Simulation summary

Compound & Space group & Case & Method & Remark & Result & measured \\
\hline
chalcopyrite silver gallium telluride & - & - & HSE06+D3 & - & calculated energy band gap 1.4 eV & band gap 1.32 eV (chalcopyrite, 300 K) \\
Zn15Pd & P-6m2 & - & r2SCAN meta-GGA & - & CIE L* 88; color coordinate a* 0.00; colour coordinate b* -3; colour coordinate C* (CIELAB) 3 & - \\
VTa2Si2 & P4/mbm & - & DFT-LDA & - & density of states within about 0.2 eV of the Fermi energy 0.735 states/eV per atom & - \\
Ir7Rh2La3 & R-3m & - & r2SCAN meta-GGA & metallic, and in good metals electrons carry most of the heat & Pugh's ductility index (B/G) 3.27; longitudinal speed of sound 4.32 km/s; S-wave velocity V_S 2.01 km/s; mean sound velocity v_m 2.27 km/s; θ_D 256 K; lower limit of lattice thermal conductivity 0.67 W/(m·K) & - \\
As2Se3(010) [P21/c]/ScAlN2(110) [Pmc21] [wurtzite (10-10)] & - & - & r2SCAN+rVV10 with HSE06 band edges & - & VBM of As2Se3 relative to ScAlN2 0.36 eV; CBM of As2Se3 relative to ScAlN2 -1.88 eV & - \\
SnCaB & P-6m2 & - & r2SCAN meta-GGA & - & spectral width of the hyperbolic regime 0.07 eV; average interband dielectric loss factor ε″ over the 800–2500 nm band 4.2 & - \\
MgAuCa2 & P4/mmm & - & MACE-MPA-0 (machine-learned potential) & - & lowest q = 0 optical phonon frequency ν_opt (minus sign if imaginary) 29.41 cm⁻¹ & - \\
ZnNiBe6 & R-3m & - & DFT (PBEsol) & - & formation energy -0.1 eV per atom & - \\
LaBaTlBr6 & P-31c & - & r2SCAN+rVV10 & - & principal EFG component V_zz at the La site 2.74 ×10²¹ V/m²; asymmetry parameter of the electric field gradient at La 0.00; La quadrupolar coupling constant C_Q (absolute value) 13.6 MHz; highest NQR transition frequency for La 2.92 MHz; principal EFG component V_zz at the Br site -6.88 ×10²¹ V/m²; asymmetry parameter of the electric field gradient at Br 0.71 & - \\
ordered Hg0.25Cd0.75Se & P-43m & substitutional lithium on the mercury site (Li_Hg) & r2SCAN+rVV10 with HSE06 band edges & - & acceptor level (0/−) above E_v 0.05 eV; acceptor level (0/−) below E_c 1.02 eV & - \\
ordered Mg0.5Zn0.5Se & R3m & hydrogen interstitial defect (H_i) & HSE06 hybrid DFT & - & transition level (+/−) above E_v 1.75 eV; transition level (+/−) below E_c 1.02 eV & - \\
CaCu2F8 & I422 & holes & HSE06 + SOC & The holes are so heavy that they may hop rather than move in bands, which the calculation assumes & absolute Seebeck coefficient S(T = 600 K) at doping level N = 1e+18 cm⁻³ 842 μV/K; absolute Seebeck coefficient S(T = 600 K) at doping level N = 1e+19 cm⁻³ 644 μV/K & - \\
C14 Be2V & - & - & r2SCAN meta-GGA & - & B_0 155 GPa & - \\
PuCdO4 & Cmmm & - & r2SCAN meta-GGA & - & G 43 GPa; E 115 GPa & - \\
Mn2YGe2 & I4/mmm & - & HSE06 hybrid DFT & - & calculated energy band gap 0.0 eV & - \\
InBi2O4Cl & P4/mmm & - & r2SCAN meta-GGA & - & principal EFG component V_zz at the Cl site 1.44 ×10²¹ V/m²; asymmetry parameter of the electric field gradient at Cl 0.00; Cl quadrupolar coupling constant C_Q (absolute value) 2.85 MHz; highest NQR transition frequency for Cl 1.43 MHz & - \\